DFT results

We ran HSE06, with r2SCAN's spin-orbit correction on ordered Mg₀.₅Cd₀.₅SnP₂ (I4̄, #82) (wavelength: 470, thickness: 500, diameter: 20, bias: 1.2, gap: HSE06, bands: semilocal) and found that its calculated band gap in the photodiode is 1.66 eV. When Bi₂GeO₅ (Cmc2₁, #36) is calculated with HSE06, with r2SCAN's spin-orbit correction, the calculated band gap in the photodiode is 3.50 eV. When cristobalite-like GeSe2 (I-42d) (wavelength: 980, thickness: 1500, diameter: 30, bias: 3, gap: HSE06, bands: hse06) is calculated with HSE06, with r2SCAN's spin-orbit correction, the calculated band gap in the photodiode is 2.31 eV.